GeOF₂ in Pna2₁
functional: HSE
volume of the unit cell (16 atoms): 276.8 Å³
volume per atom: 17.30 Å³

Ta7Fe3B8 in P6/mmm
functional: GGA-PBE
volume of the unit cell: 197.1 Å³
number of formula units Z: 1

Pt₂TiS₂Se₄ in Cm
functional: BEEF-vdW
volume of the unit cell (18 atoms): 420.0 Å³

Co₂Zr₃Ge₃ in Cmcm
functional: GGA-PBE
volume of the unit cell (Z = 4): 529.0 Å³
volume per atom: 16.53 Å³

spinel Fe₂NiS₄
functional: r²SCAN
volume of the unit cell (56 atoms): 835.0 Å³
volume per atom: 14.91 Å³

Y6Au2Al in Immm
functional: r²SCAN
volume of the unit cell: 985.7 Å³
number of atoms in the cell: 36

Ag₂Ni in Immm
functional: GGA-PBEsol
volume of the unit cell (Z = 2): 86.99 Å³

GaZn₃NdBaO₇ in P6₃mc
functional: r²SCAN
volume of the unit cell: 375.2 Å³
number of atoms in the cell: 26